DFT results

At the r2SCAN meta-GGA level, InPO4·H2O (space group P-1) shows a bulk modulus of 60.6 GPa.
At the r2SCAN meta-GGA level, BiZnF5 (space group C2/c) shows a bulk modulus of 82.7 GPa.
At the r2SCAN meta-GGA level, Zn2InGaO5 (space group Cm) shows a bulk modulus of 158 GPa.
According to r2SCAN meta-GGA, Cs3NaW2O8 (space group P-3m1) has a bulk modulus of 26.7 GPa.
According to r2SCAN meta-GGA, Ba2BiInO6 (space group Fm-3m) has a bulk modulus of 130 GPa.
According to r2SCAN+rVV10, La3CoSb (space group Pnma) has a bulk modulus of 50.2 GPa.
At the r2SCAN meta-GGA level, Ba(OH)Cl (space group Pnma) shows a bulk modulus of 38.9 GPa.
At the r2SCAN meta-GGA level, Zr2Ni3IrSi4 (space group P-4m2) shows a bulk modulus of 193 GPa.
At the r2SCAN meta-GGA level, Ti6IrP2 (space group P-62m) shows a bulk modulus of 156 GPa.
According to r2SCAN meta-GGA, FeCo5Al6 (space group Cmmm) has a bulk modulus of 197 GPa.
According to r2SCAN meta-GGA, LaSeF (space group P6_3/mmc) has a bulk modulus of 82.8 GPa.
According to r2SCAN meta-GGA, Y3SbS6 (space group Cmc21) has a bulk modulus of 56.4 GPa.